We ran DFT (r2SCAN) on O6 Pb1 Rb2 Tl2 (space group C2/m, #12) and found that its total spin moment is 0.00 μB/formula unit.
We ran DFT (r2SCAN) on Co1 Y3 Zn2 (space group Pnma, #62) and found that its total spin moment is 0.00 μB/formula unit.
We ran DFT (PBEsol) on Ag1 Cu2 Mg1 (space group Pmmn, #59) and found that its magnetic moment is 0.00 μB/formula unit.
We ran DFT (PBE) on Cs1 P1 Pd1 (space group P4/nmm, #129) and found that its total spin moment is 0.00 μB per formula unit.
We ran hybrid DFT (HSE06) on Li2 O3 Si1 (space group C2/m, #12) and found that its magnetic moment is 0.00 μB per formula unit.
When Cl3 Mn2 N3 Sc2 (space group P-6m2, #187) is calculated with RPBE (remark: another spin order may be lower), the magnetic moment is 6.89 μB/formula unit.
We ran DFT (r2SCAN) on C1 N2 O3 Sc4 Ti2 (space group P-3m1, #164) and found that its magnetic moment is 0.00 μB per formula unit.
We ran r2SCAN+U on V5F18 (space group P-31m) (remark: the magnetic order is undecided) and found that its net moment is 7.00 μB per formula unit.
When Mn1 O5 Re1 (space group P-1, #2) is calculated with DFT (r2SCAN), the net magnetic moment is 0.00 μB/formula unit.
When Ni1 O6 Sb1 Sc2 (space group P6_3/m, #176) is calculated with r2SCAN+U+rVV10 (remark: the magnetic order is undecided), the total spin moment per formula unit is 0.33 μB.
When Ca1 Cd1 Sb2 Sr1 (space group Cmc2_1, #36) is calculated with hybrid DFT (HSE06), the magnetic moment is 0.00 μB/formula unit.
We ran r2SCAN+rVV10 on cubic antiperovskite Ca3PN and found that its magnetic moment is 0.00 μB per formula unit.
When Al1 Ga1 Pd6 (space group P4/mmm, #123) is calculated with DFT (r2SCAN), the net magnetic moment is 0.00 μB per formula unit.
When YbBCO (Ba2YbCu3O7) is calculated with DFT (r2SCAN) (remark: the magnetic order is undecided), the magnetic moment per formula unit is 0.90 μB.
We ran r2SCAN+D3 on Se6 Sr2 Ti1 Zr1 (space group P2_1/m, #11) and found that its magnetic moment per formula unit is 0.00 μB.
We ran DFT (r2SCAN) on B3 Ir2 Mn1 (space group P-62m, #189) and found that its total magnetic moment is 0.92 μB/formula unit.
When Co1 Cu1 Mn1 Pb1 (space group F-43m, #216) is calculated with DFT (PBE) (remark: another spin order may be lower), the magnetic moment per formula unit is 4.48 μB.
We ran r2SCANh on As1 Ni1 Sc1 (space group Pnma, #62) and found that its net magnetic moment is 0.00 μB/formula unit.
We ran DFT (r2SCAN) on Co2 Ge1 Ni2 Si1 (space group P4mm, #99) (remark: another spin order may be lower) and found that its magnetic moment per formula unit is 1.77 μB.
We ran DFT (r2SCAN) on Ru2 Si2 Th1 (space group P4/nmm, #129) and found that its magnetic moment per formula unit is 0.00 μB.
When Au3 Co3 Sb2 (space group P4mm, #99) is calculated with PW91 (remark: another spin order may be lower), the magnetic moment is 3.34 μB/formula unit.
We ran r2SCAN+U on Co3 Nb1 O8 (space group P1, #1) and found that its net moment per formula unit is 0.00 μB.
We ran r2SCAN+U on Mn3 O24 P6 Sb2 Ti1 (space group P1, #1) and found that its magnetic moment is 3.00 μB per formula unit.
We ran vdW-DF-cx+U on Ga1 Ni2 O6 Sb1 (space group R3, #146) and found that its total magnetic moment is 0.00 μB/formula unit.
We ran DFT (r2SCAN) on Cl3 K1 Mg1 (space group Pm-3m, #221) and found that its magnetic moment is 0.00 μB/formula unit.
When Cs1 Er1 S1 Se3 (space group Aem2, #39) is calculated with HSE06+D3(BJ)-ATM (remark: not the ground state), the magnetic moment is 3.0 μB per formula unit.
When Cu1 I1 Te2 (space group P2_1/c, #14) is calculated with r2SCAN+rVV10, the magnetic moment per formula unit is 0.00 μB.
We ran DFT (r2SCAN) on Li1 P2 Rh2 (space group I4/mmm, #139) and found that its total magnetic moment per formula unit is 0.00 μB.
We ran r2SCAN+U+rVV10 on Cl1 F1 Mn1 (space group Pmn2_1, #31) and found that its magnetic moment is 0.00 μB per formula unit.
We ran DFT (PBE) on Fe5 Ti2 (space group P6/mmm, #191) and found that its net magnetic moment is 7.57 μB/formula unit.
We ran r2SCAN+rVV10 on Nb1 Rb1 Te2 (space group P6_3/mmc, #194) and found that its total spin moment per formula unit is 0.00 μB.
We ran DFT (r2SCAN) on Cs1 Mn1 Se2 (space group I-42d, #122) and found that its net magnetic moment per formula unit is 4.0 μB.